DFT results

When chalcopyrite MgSiAs<sub>2</sub> is calculated with PBEsol, the volume of the conventional unit cell (16 atoms) is 374.1 Å³.
We ran LAK on cubic TiRhAs [F-43m] and found that its volume of the conventional unit cell (Z = 4) is 207.6 Å³.
We ran PBEsol on orthorhombic MnWFeB<sub>2</sub> [Cmmm] and found that its volume of the conventional unit cell (20 atoms) is 186.8 Å³.
We ran r²SCAN on rhombohedral Mg<sub>2</sub>HfB<sub>6</sub> [R-3m] and found that its volume of the conventional unit cell (hexagonal axes) is 261.6 Å³, its number of atoms in the cell is 27 and its volume per atom is 9.690 Å³.
When hexagonal Sc<sub>4</sub>GaC<sub>2</sub>Sb [P-6m2] is calculated with r²SCAN, the volume of the conventional unit cell (Z = 1) is 140.9 Å³.
We ran PBEsol on RhPt2Ni2Al5 [P4/mmm] and found that its volume of the conventional unit cell is 130.7 Å³, its number of formula units Z is 1 and its volume per atom is 13.07 Å³.
When orthorhombic Mo<sub>2</sub>C is calculated with PBE, the volume of the conventional unit cell is 150.3 Å³ and the number of formula units Z is 4.
When CoGe2 [Cmce] is calculated with r²SCAN, the volume of the conventional unit cell is 338.9 Å³, the number of atoms in the cell is 24 and the volume per atom is 14.12 Å³.